Calculated properties

We ran r2SCAN on BiLa$_{2}$NF (space group I$\bar{4}$m2, No. 119) and found that its unit cell volume (Z = 2) is 240.2 Å³.